Simulation summary

- cubic AlFe4Zr (space group F-43m): DFT-r2SCAN cell volume V (Z = 4) 326.2 Å³
- SrNi3 (space group P63/mmc): DFT-r2SCAN cell volume V 144.2 Å³, number of atoms in the cell 8, volume per atom 18.02 Å³
- tetragonal La2Na2Si3O10 (space group I4/mmm): PET-OMAD-S (machine-learned potential) cell volume V (Z = 2) 367.2 Å³, volume per atom 10.80 Å³
- HfTiO4 (space group I-4m2): DFT-HSE06 (remark: doubtful: two programs disagree under PBEsol) cell volume V (12 atoms) 150.7 Å³
- Cr8N (space group P42/mnm): PET-OMat-S (machine-learned potential) cell volume V (18 atoms) 198.2 Å³
- cubic Fe4Si3Ge (space group Im-3m): vdW-DF2 cell volume V 186.3 Å³, number of formula units Z 2
- tetragonal CdRhHf4 (space group P4/mmm): rev-vdW-DF2 cell volume V 121.7 Å³, number of atoms in the cell 6
- RbVCl6 (space group F-43m): DFT-r2SCAN cell volume V (32 atoms) 950.5 Å³, volume per atom 29.70 Å³